CaScIn6 (P4/mmm); r²SCAN; N(E) within ~0.2 eV of EF 0.499 states/eV per atom
AuCu3Sn4 (P-3m1), (10-10) surface, 3.6 Å film; GGA-PBEsol (remark: doubtful); N(E) within ~0.2 eV of EF 0.442 states/eV per atom
FeGa₂Si (P6₃/mmc, No. 194), biaxially strained by -2.4% in the (0001) plane; r2SCAN+rVV10+SOC; N(E) within ~0.2 eV of EF 0.366 states/eV per atom; E_strained − E_unstrained 20.29 meV atom⁻¹; avg. in-plane stress (+ = tension) -10.71 GPa
InPt₂SiZn₄ (P-6m2, No. 187), in the unit cell of Pt₂Zn₄AlSi; r²SCAN; N(E) within ~0.2 eV of EF 0.150 states/eV per atom